Pb3Te2S (Immm) was studied in HSE, where its computed band gap equals 0.87 eV.
Within HSE, Ba3N2 (P-3m1) is found to have a computed band gap of 0.00 eV.
Within GW (G₀W₀@r²SCAN), NbGaF6 (R-3, No. 148) is found to have a computed band gap of 6.56 eV.
InMg2CuSe4 (Cm, No. 8) was studied in HSE, where its computed band gap equals 1.00 eV.
GaAg6 (C2/m, No. 12) was studied in HISS, where its computed band gap equals 0.00 eV.
Within r²SCAN, Al3Pt12W (P4/mmm, No. 123) is found to have a computed band gap of 0.00 eV.
Within HSEsol, SnIn5Sb3Te (P1, No. 1) is found to have a computed band gap of 0.34 eV.
Within HSE, PaHBr6 (P-1, No. 2) is found to have a computed band gap of 3.29 eV.
Within HSE, SrAg2CrF8 (P2/m) is found to have a computed band gap of 0.45 eV.
Within HSE, C18H20CoN4O6 (P-1, No. 2) is found to have a computed band gap of 4.21 eV.
Within HSE, AgNi4Zr (F-43m, No. 216) (+2.4% biaxial strain in the (001) plane, other dimensions held) is found to have a computed band gap of 0.00 eV.
V7Al (Cmmm) was studied in r²SCAN, where its computed band gap equals 0.00 eV.